Computed values

| compound | space group | method | result |
|---|---|---|---|
| tetragonal Rb2RuO2Cl4 | I4/mmm, tetragonal | LDA | formation enthalpy -1.48 eV atom⁻¹ |
| Tl4SF2 | Cmcm | r2SCAN+rVV10 | energy above the ground-state hull 68 meV/atom; E_coh per atom 3.23 eV atom⁻¹; volumetric mass density 8.69 g/cm^3; spin-orbit-corrected formation energy per atom -1.106 eV atom⁻¹ |
| orthorhombic Pd-Au-In compound Pd6Au5In | Cmmm, orthorhombic | r²SCAN | principal EFG component Vzz at the In site -3.47 ×10²¹ V/m²; asymmetry parameter of the electric field gradient at In 0.24; magnitude of the In quadrupole coupling constant 64.7 MHz; highest nuclear quadrupole resonance frequency of indium 10.7 MHz |
| monoclinic rubidium protactinium uranium selenide Rb2Pa2USe6 | C2/m, monoclinic | r2SCAN+rVV10 | saturation magnetic polarisation Js 0.19 T; degree of spin polarisation at the Fermi energy 100 % |